Calculated properties

- Br3Cl2NbRb2Se (#42): hybrid DFT (HSE06) unit cell volume 1194 Å³, number of formula units Z 4
- C3GeSi3Sn5 (#157): PET-OMat-S (machine-learned potential) unit cell volume 253.5 Å³, number of formula units Z 1
- Br2Hg3Te2 (#199): r2SCAN+D4 unit cell volume 896.6 Å³, number of formula units Z 4
- AlGa3In2N6 (#6): GFN1-xTB (tight binding) unit cell volume 170.6 Å³, number of atoms in the cell 12, volume per atom 14.21 Å³
- GeSiSn2 (#156): DFT (r2SCAN) unit cell volume 111.9 Å³, number of formula units Z 1
- La2S5Zr (#62): DFT (r2SCAN) unit cell volume (Z = 4) 710.1 Å³
- hexagonal close-packed Rh: DFT-PBEsol unit cell volume 27.17 Å³, number of atoms in the cell 2
- In2Ga5P3As4 (R3m): DFT-PBEsol unit cell volume (hexagonal axes, Z = 3) 968.6 Å³
- AuCuSn8 (#21): optB88-vdW unit cell volume (20 atoms) 511.7 Å³
- Pt2SmZn2 (#123): optPBE-vdW unit cell volume (5 atoms) 99.35 Å³
- CeS2 (#225): MS1 unit cell volume (12 atoms) 282.3 Å³
- vacancy-ordered double perovskite Cs2HfI6: DFT-PBEsol unit cell volume (Z = 4) 1529 Å³
- BaO4S (#63): DFT (r2SCAN) unit cell volume 408.0 Å³, number of formula units Z 4, volume per atom 17.00 Å³
- Al2Zr2TeSe (P4mm): DFT (r2SCAN) unit cell volume 132.0 Å³, number of atoms in the cell 6, volume per atom 22.01 Å³
- Au2Ba4O4S4Sr (#71): DFT (LDA) unit cell volume (30 atoms) 635.2 Å³, volume per atom 21.17 Å³
- Ag4Si3 (I4mm): DFT (r2SCAN) unit cell volume 229.3 Å³, number of formula units Z 2